Task: estimate the r²SCAN with the coupling to phonons result for Cu2Te2Se in P-1.
Answer: r2SCAN Sommerfeld coefficient 3.79 mJ/(mol K²)

Task: estimate the r2SCAN result for Sr₃InAlO₆ (strontium indium aluminum oxide) in R3̄c, no. 167.
Answer: energy offset between the first and second valence bands 0.00 eV

Q: What does r2SCAN give for WMnRuAl in F-43m?
A: The cell volume per atom is 13.3 Å3/atom.

Task: estimate the r²SCAN+U result for CdCrF₆ (cadmium chromium fluoride) in R3̄, no. 148.
Answer: Curie temp. 2.1 K, mean-field transition temperature TMF 3.1 K, paramagnetic Curie temperature θp 3.1 K, energy span of the magnon dispersion 1.7 meV, spin wave stiffness D 2.7 meV Å² and micromagnetic exchange stiffness 0.02 pJ/m